trigonal IrPd$_{7}$Pt$_{4}$ intermetallic in P$\bar{3}$m1, #164
functional: r²SCAN
magnetisation: 0.12 T
spin polarisation at Fermi level: -24 %